Within DFT-r2SCAN, CaCu₂GaAl (P4/nmm) is found to have an interband ε_2 at 0.5 eV of 93, an interband ε_2 at 0.75 eV of 52, an interband ε_2 at 1 eV of 30, an interband ε_2 at 1.25 eV of 22, an interband ε_2 at 1.5 eV of 17 and an interband ε_2 at 2 eV of 12.
Within DFT-r2SCAN, LaAu₃Ga₇ (R-3c) is found to have an interband ε_2 at 0.5 eV of 42, an interband ε_2 at 0.75 eV of 45, an interband ε_2 at 1 eV of 56, an interband ε_2 at 1.25 eV of 57, an interband ε_2 at 1.5 eV of 49 and an interband ε_2 at 2 eV of 33.